Calculated properties

At the r²SCAN+rVV10 with HSE06 band edges level, I4/mmm Rb2HgO2(001) on Fm-3m CaS(100), fit 2 shows a VBM of the film relative to the substrate of 0.304 eV and a CBM of the film relative to the substrate of 0.302 eV.
According to r2SCAN, ordered Ba2.5Sr0.5Mg2 (space group P4/mmm) has a modulus of elasticity in shear of 10.0 GPa, a Young's modulus of 24.2 GPa, a Poisson's ratio of 0.22, a volumetric mass density of 3.15 g cm⁻³, an incompressibility K of 14.2 GPa and a universal anisotropy index (5G_V/GR + KV/KR − 6) of 0.85.
According to r²SCAN + SOC, CB electrons in As3Ba2Mg2 (space group C2/m) (remark: The undoped crystal's own electrons and holes change the coefficient by 10 μV/K or more up to 10¹⁸ per cm³ at 600 K and up to 10¹⁹ at 900 K, and the second set's often at heavier doping and lower temperature too. Those values hang on the gap, and on giving electrons and holes the same relaxation time. r2SCAN usually makes a gap too narrow) has a S (900 K, doping 1e+19 cm⁻³) of -301 μV K⁻¹, a S (900 K, doping 1e+20 cm⁻³) of -232 μV K⁻¹ and a S (900 K, doping 1e+21 cm⁻³) of -68 μV K⁻¹.
At the r2SCAN level, the (11-26) facet of B2Dy3Ir7 (space group R-3m) shows a work function Φ of 4.2 eV.
At the r2SCAN level, La2Pd6Zn (space group P-3m1) shows a median phonon energy weighted by contribution to the resistivity at 77 K of 10 meV.
At the r2SCAN level, AlB6V2 (space group P6/mmm) shows an incompressibility of 237 GPa.
At the r2SCAN level, B2Nb3 (space group P4/mbm) shows a plasma frequency of 4.7 eV, an rms electron speed at EF of 0.63 ×10⁶ m/s, an Allen–Dynes logarithmically averaged phonon energy of 32 meV, a root-mean-square phonon energy ħω_2 weighted by electron–phonon coupling of 38 meV, an electron-phonon coupling constant λ times mean square phonon energy of 310 meV² and a phonon energy ħω where cumulative λ(ω) reaches λ/2 of 29 meV.
At the r2SCAN level, the (1 0 1) facet of Ag2F4Pd (space group I4/mmm) (outermost layer AgF2, subsurface Pd, from the bulk band edges) shows a surface electron affinity (EA) of 4.5 eV.
At the r²SCAN+rVV10 level, Ba2ZnSb2 (space group Ibam) (at 300 K) shows a cubic force at classical thermal amplitudes (% of harmonic) of 22, a percentage share of four-phonon interactions in the scattering of heat-conducting phonons of 6 and a percentage contribution of tunneling to thermal conductivity of 6.
At the r2SCAN level, Ba2LaRh (space group R3m) shows a formation energy per atom of -0.3 eV/atom.
At the HSE06 level, Ag 3d5/2 core-level photoemission in AgInS2 (space group R-3m) shows a core-level-to-VBM binding energy difference of 364.96 eV.
At the PBEsol level, HfNb2N (space group Cmc21) shows a theoretical energy gap of 0.0 eV.
According to r2SCAN, the Mo–Si exchange defect in Cr3Si-type Mo3Si (charge: 0) has a total energy change on exchanging the positions of two nearby atoms of 3.24 eV.
At the r2SCAN level, Au3Mg2Pt3 (space group Pmmm) shows a bare conduction-electron plasma energy Ep of 5.23 eV, a minimum unscreened plasma energy over polarizations of 5.12 eV, a −ε1/ε2 at 633 nm of 0.18, a solar energy absorption of an opaque layer of 37 %, a visible light transmittance of a 10 nm film of 18 % and a width of the energy range where the principal components of Re ε differ in sign of 0.00 eV.
According to r²SCAN+SOC, the Si_i^× defect in C2Ge2Si3Sn (space group Fmm2) (cell size N_atoms = 32) (remark: doubtful: the cells may differ in a second way, such as a distortion that only some of them made, so their differences needn't come from the stated change) has a DOS near EF (about ±0.4 eV) of 0.179 states/eV per atom.
At the r2SCAN level, CuIn4Ni (space group I4/mcm) shows a formation energy per atom of -0.1 eV/atom.
At the r2SCAN level, Sc3FeC3 (space group Cmcm) shows a plasma energy ħω_p of 2.25 eV, a square root of the mean-square Fermi velocity of 2.57 ×10⁵ m/s, a figure of merit ρ0λ of 27.1 ×10⁻¹⁶ Ω m², a lowest free-carrier plasma energy of 1.56 eV, a max. plasma freq. of 2.65 eV and a resistivity–mean free path product along the best axis of 19.2 ×10⁻¹⁶ Ω m².
According to r2SCAN, AuZn4Zr5 (space group P4/mmm) has an atomic volume of 19 Å^3/atom.
At the r2SCAN level, NaCuTe (space group P4/nmm) (remark: has imaginary modes; without LO-TO splitting) shows a maximum zone-center phonon frequency (no LO-TO splitting) of 166 cm-1.
At the r2SCAN level, Sr3Ni7B2 (space group R-3m) shows a Sr 4d partial density of states at the Fermi level per eV per Sr atom of 0.17, a Ni 3d partial density of states at the Fermi level per eV per Ni atom of 0.19 and a B 2p partial density of states at the Fermi level per eV per B atom of 0.20.
At the r²SCAN with HSE06 band edges level, the interface between IrO2 and GaN(10-10) (remark: this method failed its lab check) shows an electron barrier height of 1.69 eV and a hole barrier height of 1.46 eV.
At the the Boltzmann equation for a metal (on r²SCAN's electron-phonon coupling, with PBEsol's spin-orbit correction) level, ordered Hf0.5Ti0.5N (space group R-3m) shows a r2SCAN electron mean free path at 300 K, including any spin-orbit correction of 3.5 nm, an electron-phonon resistivity ρe-ph at T = 300 K of 22.34 uOhm cm, a ρ(300 K) for 8 nm × 8 nm wire (r2SCAN, SOC-corrected where applicable) of 29.5 uOhm cm, an electron transport relaxation time τtr at 300 K (Drude model, r2SCAN, incl. any SOC correction) of 4.4 fs, a r2SCAN electrical resistivity anisotropy ratio (max/min, including any SOC correction) of 1.20 and a phonon-limited resistivity at 300 K along the most conductive direction (r2SCAN, with any spin-orbit correction) of 21.12 uOhm cm.
At the HSE06 level, K2O10UW2 (space group Pnma) shows a theoretical direct gap Eg^dir of 4.07 eV.
According to HSE06 + SOC, electrons in K2Mg5Sn3 (space group I4/mmm) has a S (300 K, doping 1e+18 cm⁻³) of 18 μV K⁻¹, a S (300 K, doping 1e+19 cm⁻³) of 16 μV K⁻¹, a S (300 K, doping 1e+20 cm⁻³) of -8 μV K⁻¹ and a S (300 K, doping 1e+21 cm⁻³) of -42 μV K⁻¹.
At the rVV10 level, Mo2VReS8 (space group Imm2) shows a formation energy per atom of -0.9 eV/atom.
At the r²SCAN+rVV10 level, La6Sb2Te3S (space group C2/m) shows a modulus of elasticity in shear of 32.8 GPa, a Young's modulus of 83.4 GPa, a Poisson's ratio of 0.27, a volumetric mass density of 6.31 g cm⁻³, an incompressibility K of 61.2 GPa and a universal anisotropy index (5G_V/GR + KV/KR − 6) of 2.2.
At the HSE06 level, the V_Bi defect in Bi2O6Sr (space group P-31m) shows a charge-state transition level (3+/2+) referenced to the VBM of 1.02 eV and a charge-state transition level (3+/2+) under the CBM of 1.75 eV.
According to r2SCAN, ScZn17Zr (space group R3m) has a Zn–Zn nearest-neighbor distance of 2.46 Å, a NN Zr–Zn separation of 2.96 Å and a NN Sc–Zn separation of 2.99 Å.
At the r²SCAN+rVV10 with HSE06 band edges level, the V_Sn defect in Ag2BeSe4Sn (space group I-4) (at the chemical potential limit most favorable to the defect) shows a defect formation energy with EF halfway between the VBM and CBM of 2.28 eV.
According to r²SCAN+rVV10, Cl6CuK2Sb (space group P1) has an energy above the ground-state hull of 38 meV atom⁻¹, a cohesive energy (E_coh) of 3.14 eV/atom, a volumetric mass density of 2.85 g cm⁻³ and a ΔEf with SOC of -1.474 eV/atom.
According to r²SCAN with HSE06 band edges, the Si_B defect in BKNa2O3 (space group Pmmn) has a ZPL (h⁺ capture at q = 0) of 2.34 eV, a relaxation energy for hole capture in charge state 0 of 1.78 eV, a mean phonon energy Eph for capture of a hole by the 0 charge state of 56 meV, a Huang–Rhys factor S (lower bound, hole capture, q = 0) of 31.7 and a classical barrier for nonradiative hole capture in charge state 0 of 0.05 eV.
According to r²SCAN+rVV10, BrCl6Cs2Nb (space group P-1) has an energy offset between the first and second valence bands of 0.14 eV.